Calculated properties

Crystal	Symmetry	System	expt.	Method	Result
cubic ScNi4Zn	F-43m, #216	-	-	PBEsol+DMFT	Sommerfeld coefficient 12.108 mJ/(mol K²)
B1 lead monotelluride (PbTe)	-	-	heat capacity 50.5 J/(mol K) (298 K)	r²SCAN, quasi-harmonic to first order, at constant pressure, with the electrons' part, if any	r2SCAN-calculated heat capacity Cp at 300 K 52.4 J/(mol K)
palladinite (palladous oxide) (PdO)	-	-	heat capacity 31.41 J/(mol K) (298 K)	r2SCAN meta-GGA	heat capacity at constant volume (50 K) 6.4 J/(mol K); heat capacity at constant volume (100 K) 16.6 J/(mol K); heat capacity at constant volume (200 K) 30.2 J/(mol K); heat capacity at constant volume (298 K) 38.2 J/(mol K); heat capacity at constant volume (600 K) 46.4 J/(mol K); heat capacity at constant volume (1000 K) 48.6 J/(mol K)
Mo3GeSi5	I4mm	+2% biaxial strain in the (110) plane	-	PBEsol+DMFT	Sommerfeld coefficient 1.962 mJ/(mol K²)
orthorhombic Tb3MnB7	Cmcm, #63	-	-	r2SCAN meta-GGA	distance to the convex hull 0.0 meV atom⁻¹; total density of states (TDOS) at E_F 0.21 per eV per atom; bare Sommerfeld coefficient 5.4 mJ/(mol K²); density 7.92 g/cc; net non-4f magnetic moment 0.00 μB per formula unit
hexagonal Hf2Co12B7	P-6, #174	-	-	r2SCAN meta-GGA	distance to the convex hull 84 meV atom⁻¹; cohesive energy 5.67 eV atom⁻¹; total density of states (TDOS) at E_F 0.44 per eV per atom; bare Sommerfeld coefficient 21.6 mJ/(mol K²); density 9.64 g/cc; formation energy with SOC -0.305 eV atom⁻¹
monoclinic MnFeAs4	P2/m, #10	-	-	r2SCAN meta-GGA	distance to the convex hull 12 meV atom⁻¹; cohesive energy 3.43 eV atom⁻¹; total density of states (TDOS) at E_F 0.09 per eV per atom; bare Sommerfeld coefficient 1.26 mJ/(mol K²); density 6.84 g/cc
TiSiP	P4/nmm	-	-	PBEsol+DMFT	Sommerfeld coefficient 2.652 mJ/(mol K²)